DFT results

RaSeF₆ (R3̄m, rhombohedral)
functional: r²SCAN + SOC
valence spin splitting: 0.00 meV
valence spin splitting coefficient α: 0.00 eV Å
conduction spin splitting: 0.00 meV
conduction spin splitting coefficient α: 0.00 eV Å

Rb₂GeCl₄F₂ (C2/m, monoclinic)
functional: r²SCAN + SOC
valence spin splitting: 0.00 meV
valence spin splitting coefficient α: 0.00 eV Å
conduction spin splitting: 0.00 meV
conduction spin splitting coefficient α: 0.00 eV Å

Cs₃RbAu₂H₆ (P3̄m1, trigonal)
functional: r²SCAN + SOC
valence spin splitting: 0.00 meV
valence spin splitting coefficient α: 0.00 eV Å
conduction spin splitting: 0.00 meV
conduction spin splitting coefficient α: 0.00 eV Å

Sc₄Ti₃O₁₂ (P1̄, triclinic)
functional: r²SCAN + SOC
valence spin splitting: 0.00 meV
valence spin splitting coefficient α: 0.00 eV Å
conduction spin splitting: 0.00 meV
conduction spin splitting coefficient α: 0.00 eV Å

Na₂Hf(PO₄)₂ (P3̄, trigonal)
functional: r²SCAN + SOC
valence spin splitting: 0.00 meV
valence spin splitting coefficient α: 0.00 eV Å
conduction spin splitting: 0.00 meV
conduction spin splitting coefficient α: 0.00 eV Å

Cs₂TlSb₂Cl₉ (P3̄m1, trigonal)
functional: r²SCAN + SOC
valence spin splitting: 0.00 meV
valence spin splitting coefficient α: 0.00 eV Å
conduction spin splitting: 0.00 meV
conduction spin splitting coefficient α: 0.00 eV Å

Ba₃Te₂O₉ (P6₃/mmc, hexagonal)
functional: r²SCAN + SOC
valence spin splitting: 0.00 meV
valence spin splitting coefficient α: 0.00 eV Å
conduction spin splitting: 0.00 meV
conduction spin splitting coefficient α: 0.00 eV Å

Sb(SeO₃)F (P2₁/m, monoclinic)
functional: r²SCAN + SOC
valence spin splitting: 0.00 meV
valence spin splitting coefficient α: 0.00 eV Å
conduction spin splitting: 0.00 meV
conduction spin splitting coefficient α: 0.00 eV Å